DFT results

* Y2Ni4InSi3 (P-4m2): r2SCAN (remark: metallic, and in good metals electrons carry most of the heat) K/μ 2.26, speed of sound (longitudinal) 5.81 km s⁻¹, transverse sound velocity 3.06 km s⁻¹, average speed of sound 3.42 km s⁻¹, Debye temperature TD 407 K, amorphous limit of the lattice thermal conductivity 1.1 W/m-K
* amorphous B56Si44 oxynitride with 6% N: r2SCAN+rVV10 (remark: a learned potential made the glass) constant-volume specific heat (harmonic approximation, 100 K) 0.293 kJ/(kg K), constant-volume specific heat (harmonic approximation, 150 K) 0.444 kJ/(kg K), constant-volume specific heat (harmonic approximation, 200 K) 0.579 kJ/(kg K), constant-volume specific heat (harmonic approximation, 250 K) 0.697 kJ/(kg K), constant-volume specific heat (harmonic approximation, 300 K) 0.801 kJ/(kg K), constant-volume specific heat (harmonic approximation, 400 K) 0.968 kJ/(kg K)
* LaMnNi2 (Pmmn): r2SCAN cell volume per atom 17.8 Å³/atom
* CaW2O6 (C2/m): r2SCAN+U rms atomic displacement of calcium per Cartesian direction at 0 K 0.050 Å, rms atomic displacement of tungsten per Cartesian direction at 0 K 0.029 Å, rms atomic displacement of oxygen per Cartesian direction at 0 K 0.056 Å
* YAsSe (I4/mmm, no. 139): r2SCAN E_f -1.62 eV atom⁻¹
* HgPbBr2 (R-3m, no. 166): r2SCAN+SOC spin-splitting energy ΔE (VB) 0.00 meV, valence-band spin-splitting constant 0.00 eV Å, spin-orbit-induced spin splitting in the conduction band 0.00 meV, conduction-band spin-splitting constant α 0.00 eV Å
* Pt4PdBa2Sb3 (P-4m2, no. 115): r2SCAN interband contribution to ε2 at 3 eV 8.3, interband contribution to ε2 at 5 eV 6.1
* ZnCu2P8 (P21/c, no. 14): r2SCAN E_f -0.16 eV atom⁻¹
* NiMn4O8 (C2/m), (31-2) surface, ending in O over O and Mn, from the bulk band edges: HSE06 surface ionisation energy 7.20 eV
* Rh6FeNb (P4/mmm, no. 123): r2SCAN Vzz(Nb) -1.58 ×10²¹ V/m², niobium electric field gradient (EFG) asymmetry parameter 0.00, magnitude of the Nb quadrupole coupling constant 12.2 MHz, highest Nb NQR frequency 2.04 MHz, Vzz(Fe) 0.54 ×10²¹ V/m², iron electric field gradient (EFG) asymmetry parameter 0.00
* Bi2Zr5 (C2/c, no. 15): r2SCAN Re εr at 633 nm wavelength 3.9, imaginary relative permittivity (2nk) at 633 nm 22
* NbTaSn2O7 (Cm, no. 8), +3% uniaxial strain parallel to [001]: HSE06 computed VBM–CBM gap 2.67 eV
* Ca4SiN4 (P21/c, no. 14), Si vacancy: r2SCAN with HSE06 band edges unpaired-spin count for q = -2 0.00
* Al2AgMg (Cmcm, no. 63): r2SCAN second-order elastic constant C11 135 GPa, second-order elastic constant C12 33.3 GPa, second-order elastic constant C13 68.5 GPa, second-order elastic constant C22 153 GPa, second-order elastic constant C23 58.8 GPa, second-order elastic constant C33 111 GPa
* Co7Fe (Fm-3m, no. 225), neutral Fe vacancy, 32 atoms per supercell: PBEsol+DMFT long-time d-shell moment in the paramagnet (maximum over sites) 2.108 μ_B, largest instantaneous d-shell magnetic moment 2.539 μ_B
* silicon carbide (SiC) (Pbca, no. 61): r2SCAN Fröhlich electron–LO-phonon coupling constant α for the conduction band 0.38, electron Fröhlich polaron binding energy E_pol 45.9 meV, large-polaron mass m_pol (electrons) 0.448 m_e, ε∞ (polaron model input) 6.46, zero-frequency permittivity ε(0) used in polaron modelling 10.0, mean LO-phonon energy ELO 120 meV
* Hg2SrBr6 (C2/m, no. 12): r2SCAN+rVV10 a-axis hole mass mh,a 0.46 m_e, hole effective mass along the b axis 1.1 m_e, effective hole mass along the ab-plane normal 2.1 m_e
* AgLa3SiS7(10-10) (P63, no. 173), half a layer of Ag termination above S: r2SCAN specific surface energy 0.69 J/m²
* CuAuBa2 (Amm2, no. 38): r2SCAN computed VBM–CBM gap 0.00 eV
* ScZnAgCl6 (P-31c, no. 163): r2SCAN me* (∥ ab) 4.1 m_e, electron effective mass along the c axis 8.3 m_e
* Fe5Ta4Ti (P4/mmm, no. 123): r2SCAN unscreened Drude plasma energy 4.69 eV, minimum unscreened plasma energy over polarizations 4.37 eV, first (lowest) plasmon energy 20.88 eV, solar-weighted absorptance of an optically thick sample 43 %, fraction of daylight transmitted by a 10-nm-thick film 19 %, width of the photon-energy range with hyperbolic dispersion 0.00 eV
* MgSnO3 (R3c), electrons: HSE06+SOC largest ratio of power factor to scattering time at room temperature 2.3 ×10¹⁰ W/(m K² s), largest ratio of power factor to scattering time at 600 K 6.5 ×10¹⁰ W/(m K² s), largest ratio of power factor to scattering time at 900 K 12 ×10¹⁰ W/(m K² s)
* Al5Ru6As (Immm, no. 71): r2SCAN E_f -0.66 eV atom⁻¹
* Sc5SbTe4 (I4/m, no. 87): r2SCAN magnetic moment per atom 0.00 μB/atom